Simulation summary

Calculations on SbTeO3Cl (No. 62) with r2SCAN+D4 yield a magnetic moment per formula unit of 0.00 μB.
With DFT (r2SCAN), we obtain for spinel Fe2ZnO4 (No. 227) (remark: in its own antiferromagnetic order) a magnetic moment per formula unit of 0.00 μB.
Calculations on TiNa4O4 (No. 63) with PBE0 yield a magnetic moment per formula unit of 0.00 μB.
With r2SCAN+rVV10, we obtain for Al2ZnGeSe6 (No. 18) a magnetic moment per formula unit of 0.00 μB.
With r2SCAN+rVV10, we obtain for AlGaSb2 (No. 122) a magnetic moment per formula unit of 0.00 μB.
Calculations on La2Be3N2 (Cmmm) with DFT (r2SCAN) yield a magnetic moment per formula unit of 0.00 μB.
With DFT (r2SCAN), we obtain for SnFe3 (No. 221) a magnetic moment per formula unit of 7.93 μB.
With DFT (r2SCAN), we obtain for AuPd2Ca (No. 123) a magnetic moment per formula unit of 0.00 μB.
With DFT-PBEsol, we obtain for SnCoLi2S4 (No. 121) (remark: another spin order may be lower) a magnetic moment per formula unit of 3.00 μB.
With DFT (r2SCAN), we obtain for Pt5Si2 (C2/c) a magnetic moment per formula unit of 0.00 μB.
Calculations on defect chalcopyrite Ga2CdSe4 with optB86b-vdW yield a magnetic moment per formula unit of 0.00 μB.
With r2SCAN+U, we obtain for MnAsO4·H2O (No. 15) a magnetic moment per formula unit of 0.00 μB.
With r2SCAN-L, we obtain for CoNi2Pd2Cu3 (P4mm) (remark: another spin order may be lower) a magnetic moment per formula unit of 3.3 μB.
With hybrid DFT (HSE06), we obtain for CrKRb2F6 (No. 225) a magnetic moment per formula unit of 3.0 μB.
With DFT (r2SCAN), we obtain for AlFeRh2 (No. 123) a magnetic moment per formula unit of 0.00 μB.
With DFT (r2SCAN), we obtain for Cr2C (No. 60) a magnetic moment per formula unit of 0.00 μB.
With DFT (r2SCAN), we obtain for ZrGa2AgO6 (No. 11) (remark: the magnetic order is undecided) a magnetic moment per formula unit of 1.0 μB.
With DFT (r2SCAN), we obtain for BaPbHf2B4O12 (No. 2) a magnetic moment per formula unit of 0.00 μB.
Calculations on Ba3SrPb3Si (Imm2) with DFT (r2SCAN) yield a magnetic moment per formula unit of 0.00 μB.
With r2SCAN+U, we obtain for V2LaCaO6 (No. 4) a magnetic moment per formula unit of 0.00 μB.
Calculations on B2 CoTi with DFT (LDA) yield a magnetic moment per formula unit of 0.00 μB.
With DFT (r2SCAN), we obtain for Nb4AgLa11O28 (No. 1) a magnetic moment per formula unit of 0.00 μB.
With DFT (r2SCAN), we obtain for IrRhCo (No. 156) a magnetic moment per formula unit of 0.00 μB.
Calculations on hexagonal NiSe with DFT (r2SCAN) yield a magnetic moment per formula unit of 0.00 μB.